Simulation summary

tetragonal BaTi2HfO6 (P4/mmm)
functional: PET-OMat-S (machine-learned potential)
unit cell volume (10 atoms): 122.0 Å³

trigonal NiAg2In (P3m1)
functional: DFT-PBEsol
cell volume: 65.75 Å³
number of formula units Z: 1
volume per atom: 16.44 Å³

AgLi (I41/amd)
functional: DFT-PBEsol
conventional cell volume: 124.3 Å³
number of atoms in the cell: 8

monoclinic Ca5Au2Sb5 (C2/m)
functional: r2SCAN+rVV10
cell volume: 657.6 Å³
number of atoms in the cell: 24

rutile hafnium oxide
functional: DFT (LDA)
unit-cell volume (Z = 2): 72.56 Å³
volume per atom: 12.09 Å³

cubic ScTiIrCu (F-43m)
functional: DFT-r2SCAN
unit cell volume: 250.1 Å³
number of atoms in the cell: 16

Cu2CdSnS3Se (Cc)
functional: DFT-PBEsol
unit cell volume: 691.4 Å³
number of formula units Z: 4

rhombohedral Ba3Dy4O9 (R32)
functional: DFT-r2SCAN
unit cell volume (hexagonal axes, Z = 3): 817.4 Å³